Calculated properties

tetragonal ThNiSi [#109] by SevenNet-l3i5 (machine-learned potential) -> cell volume V (12 atoms) 233.3 Å³